Simulation summary

According to r2SCAN + SOC, the Mg-V-Rh compound MgVRh2 (P4/mmm) has a MAE/V of 0.17 MJ/m³ and a magnetocrystalline anisotropy (MCA) of 0.058 meV per magnetic atom.
According to r2SCAN + SOC, Bi2MnCrO6 (bismuth manganese chromium oxide) (P1) has a MAE/V of 0.88 MJ/m³, a magnetocrystalline anisotropy (MCA) of 0.34 meV per magnetic atom, a μ₀H_K of 3.3 T, a hardness parameter κ of 1.59, an upper limit of the energy product of 87 kJ/m³ and a spin part of the magnetisation of 0.66 T.
According to r2SCAN + SOC, 2H-CuFeO2 (P63/mmc) has a MAE/V of 0.72 MJ/m³.
At the r2SCAN + SOC level, YScMn2Si2C (Cm) shows a MAE/V of 0.13 MJ/m³ and a magnetocrystalline anisotropy (MCA) of 0.045 meV per magnetic atom.